First-principles data

formula & space group & system & experiment & method & remark & result \\
\hline
BeHgS2 & R3m, #160 & - & - & LDA & - & direction-averaged hole mass mh (harmonic mean) 0.313 m_e \\
WNi4 & I4/m, #87 & uniaxial strain ∥ [100]: -1% & - & CHGNet 0.3.0 (machine-learned potential) & - & ΔE vs. the undeformed cell 0.368 meV per atom; σ (uniaxial, tension positive) -1.097 GPa \\
Sr2AuIn8 & P4/mmm, #123 & - & - & r²SCAN & - & Fermi-level DOS including spin-orbit effects 0.48 per eV per atom \\
Mg3PtAg2 & P-3m1 & - & - & RPBE & - & DFT-RPBE OH adsorption energy -0.98 eV \\
4H-SiC with an a-Al0.5Y0.5O1.09N0.27 overlayer & - & - & - & r2SCAN with hybrid band edges & a learned potential made the glass & band offset VBM(4H-SiC) − VBM(Al0.5Y0.5O1.09N0.27) 1.25 eV \\
Y2Zn4GaAl3 & P-4m2, #115 & neutral point defect Y_i, periodic cell with 30 atoms & - & r²SCAN & - & near-Fermi-level density of states (DOS, window half-width ≈ 0.4 eV) 0.294 states/eV per atom \\
Ru2Ir4CoCu & C222, #21 & - & - & MACE-MPA-0 (machine-learned potential) & - & E_form 0.1 eV per atom \\
tungstenite (WS2) & P63/mmc, #194 & Mo_W-Cl_S pair & - & HSE & - & Eb for Cl_S⁺ + Mo_W⁰ ⇌ (Cl_S-Mo_W)⁺ (positive means attraction) 0.06 eV; Eb for Cl_S⁰ + Mo_W⁰ ⇌ (Cl_S-Mo_W)⁰ (positive means attraction) 0.35 eV \\
Hg2NbF6 & P-31m & - & - & r2SCAN+rVV10 & - & bare conduction-electron plasma energy Ep 3.09 eV; lowest principal unscreened plasma frequency 0.10 eV; energy of the lowest plasmon mode 1.73 eV; onset of interband transitions 2.72 eV; width of the transparent window on the high-energy side of the plasmon 0.99 eV; solar energy absorption of an opaque layer 65 % \\
NaH & Pm-3m, #221 & - & - & r²SCAN & elastically unstable & elastic stiffness constant C11 106 GPa; elastic stiffness constant C12 -15.0 GPa; elastic stiffness constant C44 -4.1 GPa \\
ZnIn2Te3Se & P1, #1 & point defect H_i, at the defect's most favorable μ limit & - & r2SCAN+rVV10 with HSE06 band edges & - & formation energy for EF in the middle of the band gap 1.55 eV \\
UCoSi2 & Cmcm & - & - & r²SCAN & - & principal EFG component Vzz at the Co site -0.60 ×10²¹ V/m²; EFG asymmetry parameter η at the Co site 0.98; absolute value of eQV_zz/h at the cobalt nucleus 6.12 MHz; highest NQR transition frequency for Co 1.18 MHz \\
CuAs2O4 & P42/mbc & - & a = 8.59, c = 5.57 Å (trippkeite, single crystal, X-ray diffraction) & r2SCAN0 & - & lattice constant a 8.608 Å; c lattice constant 5.514 Å \\
MgNi2O4 & I41/a & - & - & r2SCAN+U & - & elastic stiffness constant C11 273 GPa; elastic stiffness constant C12 94.8 GPa; elastic stiffness constant C13 157 GPa; elastic stiffness constant C33 234 GPa; elastic stiffness constant C44 101 GPa; elastic stiffness constant C66 38.5 GPa \\
trirutile-type Al2TeO6 & - & hole-type charge carriers & - & r2SCAN + SOC & - & thermoelectric power at 300 K and a carrier density of 1e+18 cm⁻³ 532 uV/K; thermoelectric power at 300 K and a carrier density of 1e+19 cm⁻³ 335 uV/K; thermoelectric power at 300 K and a carrier density of 1e+20 cm⁻³ 154 uV/K; thermoelectric power at 300 K and a carrier density of 1e+21 cm⁻³ 40 uV/K \\
SiAsS & P-1, #2 & - & - & r2SCAN+rVV10 shifted to the HSE06 gap & - & refractive index at 589 nm for light polarized nearly perpendicular to the ab plane 2.61; RI at 589 nm (vibration direction 7° from b) 2.91; refractive index for 589 nm light polarised at an angle of 10° to the a-axis 3.07 \\
BaMgAgZn2 & Imm2, #44 & - & - & r²SCAN & - & elastic stiffness constant C11 51.0 GPa; elastic stiffness constant C12 36.0 GPa; elastic stiffness constant C13 35.4 GPa; elastic stiffness constant C22 50.5 GPa; elastic stiffness constant C23 37.3 GPa; elastic stiffness constant C33 53.7 GPa \\
PdAu2 & I4/mmm, #139 & - & - & r²SCAN & - & mean atoms-in-molecules (AIM) basin volume for Pd 15.1 Å³; mean atoms-in-molecules (AIM) basin volume for Au 17.4 Å³ \\
Cs3RbAu2P2 & Pm, #6 & +3% biaxial strain parallel to (001) & - & optB88-vdW & - & volume 34 Å³/atom \\
SrZn3Si & I4mm, #107 & - & - & HISS & - & lowest zone-centre optic mode frequency (negative when imaginary) 105.6 cm⁻¹ \\
CsErHgSe3 & Cmcm, #63 & - & - & HSEsol & 4f levels left out & calculated band-gap energy 2.3 eV \\
Ba3CaMg8 & R3m & - & - & r²SCAN & - & intraband plasma frequency 2.91 eV; r.m.s. Fermi speed 3.30 ×10⁵ m/s; interconnect figure of merit ρλ 21.2 ×10⁻¹⁶ Ω m²; minimum unscreened plasma frequency 2.64 eV; max. plasma freq. 3.04 eV; resistivity × MFP along the best axis 19.7 ×10⁻¹⁶ Ω m² \\
Sc6MoO12 & R-3 & electrons & - & HSE06 + SOC & The electrons are so heavy that they may hop rather than move in bands, which the calculation assumes & thermoelectric power at 900 K and a carrier density of 1e+18 cm⁻³ -827 uV/K; thermoelectric power at 900 K and a carrier density of 1e+19 cm⁻³ -628 uV/K; thermoelectric power at 900 K and a carrier density of 1e+20 cm⁻³ -430 uV/K; thermoelectric power at 900 K and a carrier density of 1e+21 cm⁻³ -232 uV/K \\
NaGaSiO4 & P63 & - & - & r²SCAN & - & electron Fröhlich coupling constant 2.67; e⁻ polaron binding energy 156 meV; polaron effective mass m*p (electron) 0.78 m_e; valence-band Fröhlich constant 14.4; effective longitudinal optical phonon frequency 56 meV \\
Nd2Si2O7 & P-1, #2 & - & - & HSE & without LO-TO splitting & highest optical phonon frequency at Γ 1050 cm⁻¹ \\
CuBr(100)/Ga2AsP(001) [zincblende (100)] interface, lattice match 4 & - & - & - & r2SCAN+rVV10 & not checked against measurements & band offset VBM(CuBr) − VBM(Ga2AsP) 0.79 eV; band offset CBM(CuBr) − CBM(Ga2AsP) 0.27 eV \\
Sr3V2O8(0001) deposited on Al5C3N(0001) & - & - & - & r2SCAN+rVV10 & - & work of interfacial separation 0.867 J/m^2; minimum atom–atom distance between film and substrate 1.90 Å; interfacial dipole -3.04 eV \\
orthorhombic SiP & Cmc21 & - & - & HSE06 + SOC & - & a-axis Seebeck coefficient αa (undoped, T = 900 K) -813 uV/K; intrinsic Seebeck coefficient along the b axis at 900 K -944 uV/K \\
W2RhPt & Pmm2, #25 & - & - & r²SCAN & - & bare conduction-electron plasma energy Ep 5.73 eV; lowest principal unscreened plasma frequency 4.37 eV; energy of the lowest plasmon mode 14.23 eV; solar energy absorption of an opaque layer 40 %; fraction of daylight transmitted by a 10-nm-thick film 18 %; width of the hyperbolic region 0.00 eV \\
Li2CaSiSe4 & I-42m, #121 & - & - & r²SCAN & - & electron effective mass in the ab plane 0.45 m_e; electron effective mass along c 0.38 m_e \\
Au2InAlSe4 & I-4, #82 & - & - & PET-MAD-S 1.6 (machine-learned potential) & - & lowest zone-centre optic mode frequency (negative when imaginary) -35.13 cm⁻¹ \\
MgRh2Ir & Cmmm, #65 & Mössbauer hyperfine parameters of 193Ir & - & r²SCAN & - & chemical isomer shift of Ir relative to iridium metal 0.66 mm/s \\